1. marokite (CaMn2O4): r2SCAN0 Debye temperature θD 645 K